Computed values

crystal, symmetry, measured, theory, remark, bulk modulus [GPa]
MgYbGe, "Pnma, orthorhombic", -, r2SCAN meta-GGA, -, 56
Na4NpO5, I4/m, -, r2SCAN meta-GGA, -, 56
Sc5Si3, "P63/mcm, hexagonal", -, r2SCAN meta-GGA, -, 92
Sc3CsTe4, "P-3m1, trigonal", -, DFT (PBEsol), -, 44
Ga2AuZr, "P4/mmm, tetragonal", -, DFT (PBEsol), -, 130
tetragonal sodium tetrahydridoborate, "P42/nmc, tetragonal", bulk modulus = 22.2 GPa (tetragonal), r²SCAN+D4, -, 23
Fe13Si2, "C2/m, monoclinic", -, r2SCAN meta-GGA, doubtful, 174
NiTbGeH2, "P63/mmc, hexagonal", -, r2SCAN meta-GGA, -, 116
Na2SbB3O8, "P21/c, monoclinic", -, r2SCAN meta-GGA, -, 50
AgBi2Se4, C2/m, -, r²SCAN+rVV10, -, 39
Bi3AgTe5, "C2/m, monoclinic", -, r²SCAN+rVV10, -, 37
Be4Si2BPN8, "P1, triclinic", -, r2SCAN meta-GGA, -, 253
FeSiO3, C2/c, "bulk modulus = 113 GPa (clinoferrosilite, C2/c, single crystal, isothermal, third-order Birch-Murnaghan fit, high-pressure phase extrapolated to zero pressure, high-pressure single-crystal XRD)", r²SCAN+U, -, 83
zinc phosphorus triselenide, "C2/m, monoclinic", -, r²SCAN+rVV10, -, 32
GdSn3, Pm-3m, -, r2SCAN meta-GGA, -, 62
InNi2Y, "P63/mmc, hexagonal", -, r2SCAN meta-GGA, -, 96
TiNiRu5, P4/mmm, -, HSE06 hybrid DFT, -, 251
Hf4Al11Si, Pmmm, -, r2SCAN meta-GGA, -, 115
CeNa2Sb2Se6, "C2/m, monoclinic", -, r²SCAN+rVV10, -, 32
Hf3SiC2, P63/mmc, -, r2SCAN meta-GGA, -, 190
silver gallium ditelluride, "P-4m2, tetragonal", "AgGaTe2 (chalcopyrite, I-42d): bulk modulus = 35.7 GPa", PET-OMAD-S (machine-learned potential), -, 47
Ga2Ta3Zr, "Fmm2, orthorhombic", -, r2SCAN meta-GGA, -, 177
Fe2Sb2O7, "C2/m, monoclinic", -, r2SCAN meta-GGA, not the ground state, 83
AlRuY, "Pnma, orthorhombic", -, r2SCAN meta-GGA, -, 116
Sr4AgTa3O12, P21/c, -, r2SCAN meta-GGA, -, 146
Ti3V2Ge3, P63/mcm, -, DFT (PBEsol), -, 159
CdHgBi2As2, Pm, -, DFT (PBEsol), -, 42
Ba2V5O9, P4/mmm, -, r²SCAN+U, -, 164
Ga3Co2La3, "C2/m, monoclinic", -, DFT (PBEsol), -, 71
TaMnMg2O6, "P1, triclinic", -, r²SCAN+U, -, 172
ErAG (erbium aluminium garnet), -, -, r2SCAN meta-GGA, -, 194
Mg3Rh2Ni, Cmmm, -, PET-OMat-S (machine-learned potential), -, 106